DFT results

FePtNi (Imm2)
functional: LAK
total magnetic moment: 4.24 μB/formula unit

Co1 Hf4 (I4/m, #87)
functional: r²SCAN
magnetic moment per formula unit: 1.44 μB

Cs3Ag2Au (Immm)
functional: GGA-PBE
magnetic moment: 0.00 μB per formula unit

Sc6RuTe2 (P-62m)
functional: r²SCAN
magnetic moment: 0.00 μB per formula unit

MgF2 (Fd-3m)
functional: r2SCAN+rVV10
total magnetic moment: 0.00 μB per formula unit

Ba1 Fe1 O6 Sc1 Sr1 (F-43m, #216)
functional: GGA-PBEsol
remark: another spin order may be lower
total magnetic moment: 3.0 μB per formula unit

Ba8Sr8Y8Al5Si3O37N3 (P1)
functional: r²SCAN
total magnetic moment per formula unit: 0.00 Bohr magnetons

Cl1 H1 I2 K2 O6 (Pca2_1, #29)
functional: r²SCAN
total spin moment: 0.00 μB/formula unit

ferrous sulfate (FeSO4) (Cmcm, #63)
functional: r²SCAN
remark: other calculations of this phase find no net moment
magnetic moment: 4.00 μB per formula unit

Al16Ti7NbO40 (Fmm2)
functional: r2SCANh
remark: the magnetic order is undecided
total magnetic moment: 1.00 μB/formula unit

MgTa2O6 (R3)
functional: r²SCAN
magnetic moment: 0.00 μB/formula unit

Ni2 O5 Rb6 (P4_2/mnm, #136)
functional: r²SCAN
total spin moment per formula unit: 0.00 μB

Cs1 O2 Sb1 (P-4, #81)
functional: r²SCAN
net magnetic moment: 0.00 μB/formula unit

Hg3PuTe2F6 (C2/m)
functional: r2SCAN+rVV10
net magnetic moment: 4.00 μB per formula unit

O8 Ti3 V1 (Cm, #8)
functional: HSE03
remark: another spin order may be lower
magnetic moment: 1.00 μB/formula unit

B4 Os5 Pt1 (P-6m2, #187)
functional: r²SCAN
net moment per formula unit: 0.00 μB

Ga1 Mo16 S32 V3 (P-43m, #215)
functional: r²SCAN
magnetic moment: 10.00 μB per formula unit

Co1 Ga2 Ge1 (P4_2/mnm, #136)
functional: r²SCAN
magnetic moment: 0.00 μB/formula unit

Te1 Zr2 (P4/nmm, #129)
functional: r2SCAN+D4
total magnetic moment: 0.00 μB per formula unit

Br1 Cl3 Li4 (Pm-3m, #221)
functional: r²SCAN
magnetic moment: 0.00 μB per formula unit

K2SnSb2Se6 (P-3)
functional: r2SCAN+rVV10
total spin moment: 0.00 μB/formula unit

Eu2NF2 (P4/nmm)
functional: r²SCAN
remark: the magnetic order is undecided
total magnetic moment: 13.0 μB/formula unit

cesium germanium chloride (CsGeCl3) (Ama2, #40)
functional: HSEsol
total magnetic moment: 0.00 μB per formula unit

Bi2 Fe1 O5 (Pmc2_1, #26)
functional: r2SCAN+U
remark: the magnetic order is undecided
net moment per formula unit: 2.18 μB

La2 Mn2 O7 (Fd-3m, #227)
functional: GGA-PBEsol
total magnetic moment: 6.00 μB per formula unit

Be1 H3 Ni4 (I4mm, #107)
functional: r²SCAN
magnetic moment per formula unit: 0.00 μB

Ca2RuPtO6 (C2/m)
functional: r2SCAN+SOC
remark: other calculations of this phase find no net moment
net moment per formula unit: 1.98 μB

Ga2 Ta3 (P4_132, #213)
functional: r²SCAN
total magnetic moment per formula unit: 0.00 μB

Ge1 H1 La1 Pt1 (I4_1md, #109)
functional: GGA-PBE
magnetic moment per formula unit: 0.00 μB

Gd2AsF3 (P-3m1)
functional: r²SCAN
total spin moment per formula unit: 0.00 μB

Ge2 Ir2 Li1 Sn2 (Cmce, #64)
functional: r²SCAN
total spin moment per formula unit: 0.00 μB

Ge1 Sc2 Te4 (C2/m, #12)
functional: r²SCAN
magnetic moment: 0.00 μB/formula unit